Calculated properties

| formula | space group | case | functional | result |
|---|---|---|---|---|
| orthorhombic Ba2MoN5Ta | Cmc21 | at 600 K | r2SCAN meta-GGA | median speed (heat carriers along the worst direction) 1.9 km/s; median lifetime (heat carriers along the worst direction) 7.5 ps |
| orthorhombic AsBa2BiMg | Cmc21 | at 300 K | r²SCAN+rVV10 | median speed (heat carriers along the best direction) 1.3 km/s; median lifetime (heat carriers along the best direction) 15 ps |
| GdCuO3 | Pnma | at 300 K | r2SCAN meta-GGA | median speed (heat carriers along the best direction) 2.4 km/s; median lifetime (heat carriers along the best direction) 14 ps |
| tetragonal AsBaFMg | P4/nmm | at 600 K | r2SCAN meta-GGA | median speed (heat carriers along the worst direction) 2.1 km/s; median lifetime (heat carriers along the worst direction) 23 ps |